Simulation summary

When CrGeAl2 in I4/mmm is calculated with PET-OMat-S (machine-learned potential), the cell volume (Z = 2) is 117.4 Å³. We ran HSE06+D3 on Y2TeSe2 in Immm and found that its cell volume is 301.9 Å³, its number of atoms in the cell is 10 and its volume per atom is 30.19 Å³. When Co₁₂P₇ in P6̄ is calculated with r2SCAN, the cell volume (Z = 1) is 200.8 Å³ and the volume per atom is 10.57 Å³. When GaGe₂LiSr₂ in Fmmm is calculated with r2SCAN, the cell volume (Z = 8) is 1214 Å³. We ran r2SCAN on AsC₂InV₄ in P6̄m2 and found that its cell volume (8 atoms) is 100.2 Å³. We ran HSE06+D3 on MgTe in F4̄3m and found that its cell volume (Z = 4) is 256.7 Å³ and its volume per atom is 32.09 Å³. We ran HSE06+D3(BJ) on Ge2STe3 in Cm and found that its cell volume is 366.7 Å³ and its number of formula units Z is 2. We ran r²SCAN+U on Mn₄O₁₂YZn₃ in Im3̄ and found that its cell volume (Z = 2) is 391.2 Å³ and its volume per atom is 9.780 Å³. We ran PET-OMat-S (machine-learned potential) on ordered LiGaSe₀.₅Te₁.₅ in C2 and found that its cell volume (16 atoms) is 463.4 Å³ and its volume per atom is 28.96 Å³. When Pd2AuBr6 in C2/m is calculated with r²SCAN+rVV10, the cell volume is 546.5 Å³, the number of formula units Z is 2 and the volume per atom is 30.36 Å³. We ran r2SCAN on Be₂H₆Mg in C2 and found that its cell volume (18 atoms) is 168.7 Å³. We ran r²SCAN+rVV10 on HfW3Cl10 in Pnnm and found that its cell volume is 1892 Å³ and its number of atoms in the cell is 56. When In2Ga2SbAs3 in P3m1 is calculated with PET-OMat-S (machine-learned potential), the cell volume (8 atoms) is 226.5 Å³. When LaNiOP in P4/nmm is calculated with r2SCAN, the cell volume is 132.6 Å³ and the number of atoms in the cell is 8. We ran PW91 on SiGe in I-4m2 and found that its cell volume is 265.5 Å³ and its number of formula units Z is 6. When NbSn2 in Fddd is calculated with r2SCAN, the cell volume is 1081 Å³, the number of formula units Z is 16 and the volume per atom is 22.53 Å³. We ran r2SCAN on Cd₂Hg₅S₇ in R3m and found that its cell volume (hexagonal axes) is 1091 Å³, its number of formula units Z is 3 and its volume per atom is 25.98 Å³. We ran PET-OMat-S (machine-learned potential) on HfPbPd in F4̄3m and found that its cell volume is 269.3 Å³, its number of formula units Z is 4 and its volume per atom is 22.44 Å³. We ran HSE06 on C₂Ca in I4/mmm and found that its cell volume (Z = 2) is 96.12 Å³ and its volume per atom is 16.02 Å³. When Ta2Sn2S7Se in P3m1 is calculated with r²SCAN+D3(BJ)-ATM+SOC, the cell volume is 261.0 Å³ and the number of atoms in the cell is 12. When GeCSn14 in F-43m is calculated with r2SCAN, the cell volume is 2028 Å³, the number of atoms in the cell is 64 and the volume per atom is 31.69 Å³. We ran r2SCAN on YGa3Si in C2/m and found that its cell volume (20 atoms) is 388.0 Å³. We ran LDA on C₂NbV₂ in R3̄m and found that its cell volume (hexagonal axes) is 159.7 Å³ and its number of formula units Z is 3. When AuRbTe in Pmma is calculated with PBE, the cell volume is 250.0 Å³ and the number of atoms in the cell is 6. When AgB₂CuO₄ in C2 is calculated with HSE06+D3, the cell volume is 188.6 Å³, the number of formula units Z is 2 and the volume per atom is 11.78 Å³. We ran PET-MAD-S 1.6 (machine-learned potential) on Ca4Cl5F3 in P-43m and found that its cell volume is 252.7 Å³ and its number of atoms in the cell is 12. We ran PBE on NbO₆Sr₂Ti in P4/mmm and found that its cell volume (Z = 1) is 128.9 Å³. We ran r²SCAN+rVV10 on In2Nb3Tc3Te6 in P-6 and found that its cell volume is 355.9 Å³, its number of atoms in the cell is 14 and its volume per atom is 25.42 Å³. We ran r²SCAN+rVV10 on BaK₂SnTe₄ in I4̄2m and found that its cell volume is 588.6 Å³, its number of atoms in the cell is 16 and its volume per atom is 36.79 Å³. We ran LDA on O₂PbSn in P4mm and found that its cell volume (Z = 1) is 72.05 Å³. We ran PET-OMAD-S (machine-learned potential) on Ag₂CdSSe₃Sn in Cm and found that its cell volume is 420.2 Å³, its number of formula units Z is 2 and its volume per atom is 26.26 Å³. When Co₃Li₃O₇Ta in R3 is calculated with HSE06, the cell volume (hexagonal axes, Z = 3) is 394.0 Å³.